Q: What does PBEsol give for MgY₂ZrN₄ (#121)?
A: The compression modulus is 119 GPa.